Formula & Symmetry & Functional & Atomisation energy per atom calculated with AFQMC [eV/atom] & Fraction of the cohesive energy due to electron correlation [%] & measured \\
\hline
AgAuO2 & P21/c & AFQMC on cohesion (with the RPA's size correction) & 3.091 & 76 & - \\
Cs$_2$Se (cesium selenide) & Fm$\bar{3}$m & AFQMC on cohesion (with the RPA's size correction) & 2.64 & 39 & Cs2Se (phase not stated): cohesive energy 2.85 eV per atom (heats of formation) \\